{"formula": "Ca3SbBO3", "sg": "P63/mmc", "case": "Be on B's site", "xc": "r2SCAN with HSE06 band edges", "remark": "further charges may be stable", "charge-state transition level (0/−1) referenced to the VBM [eV]": 0.47, "charge-state transition level (0/−1) under the CBM [eV]": 2.42}
{"formula": "O9Sr3Ti2Zr", "sg": "#12", "xc": "r2SCAN meta-GGA", "energy separation between the two highest valence bands [eV]": 0.00}
{"formula": "La2Ni3PdSb4", "sg": "#115", "xc": "r2SCAN meta-GGA", "plasma energy [eV]": 3.56, "rms electron group velocity at E_F [×10⁵ m/s]": 5.31, "product of resistivity and mean free path [×10⁻¹⁶ Ω m²]": 21.9, "minimum plasma frequency [eV]": 2.79, "Drude plasma energy (maximum over directions) [eV]": 3.88, "figure of merit ρλ along the optimal transport axis [×10⁻¹⁶ Ω m²]": 17.9}
{"formula": "CNb3Sb", "sg": "#63", "xc": "DFT (PBEsol)", "D(E) averaged from about 0.2 eV below to about 0.2 eV above E_F [states/eV per atom]": 0.594}
{"formula": "V2Si2O7", "sg": "Fd-3m", "case": "F substituting for O (next to 4 V), 1 in 28", "xc": "SOGGA11", "remark": "doubtful: it includes the strain energy of another functional's geometry", "substitution energy E_sub [eV]": 1.3}
{"formula": "GeSiTi2", "sg": "#11", "xc": "r2SCAN meta-GGA", "one-dimensional r.m.s. amplitude of vibration of titanium atoms at 0 K [Å]": 0.041, "one-dimensional r.m.s. amplitude of vibration of germanium atoms at 0 K [Å]": 0.037, "one-dimensional r.m.s. amplitude of vibration of silicon atoms at 0 K [Å]": 0.045}
{"formula": "Au2Pd7", "sg": "#162", "xc": "EAM (force field)", "remark": "without LO-TO splitting", "highest Γ-point phonon frequency [cm^-1]": 178}
{"formula": "HfZr2InB", "sg": "P4/mmm", "xc": "r2SCAN meta-GGA", "Hf 5d projected DOS at the Fermi level (states/eV per Hf atom)": 0.77, "Zr 4d projected DOS at the Fermi level (states/eV per Zr atom)": 0.80, "In 5s projected DOS at the Fermi level (states/eV per In atom)": 0.00, "In 5p projected DOS at the Fermi level (states/eV per In atom)": 0.015, "B 2p projected DOS at the Fermi level (states/eV per B atom)": 0.084}